compound	symmetry	functional	plasma energy of the conductivity under 0.5 eV by DMFT [eV]
Ti₂GaN	No. 194	r²SCAN+DMFT at 600 K with no U on the anions, paramagnetic, from the conductivity under 0.5 eV	3.94